Simulation summary

| Formula | Space group | Theory | Enthalpy of formation [eV/atom] |
|---|---|---|---|
| Al1 Na1 S1 Se1 | C2/c, monoclinic | DFT (r2SCAN) | -1.31 |
| C1 Nb2 Si1 | P-6m2, hexagonal | DFT (r2SCAN) | -0.36 |